In3Te2 [R-3m] was studied in PBEsol, where its volume of the conventional unit cell (hexagonal axes) equals 445.6 Å³ and its number of formula units Z equals 3.